We ran r2SCAN on Ni3Ti2Zn2 in R-3m and found that its total magnetic moment per formula unit is 0.67 μB.
When P6Sb in C2/m is calculated with r2SCAN+rVV10, the net moment m per formula unit is 0.00 Bohr magnetons.
We ran PBEsol on AlInNi4Tm2 in Pmm2 (remark: 4f moments left out) and found that its total magnetic moment is 0.00 μB per formula unit.
We ran r2SCANh on Hg4Mg7S16SnZn4 in I-4 and found that its net magnetic moment is 0.00 μB per formula unit.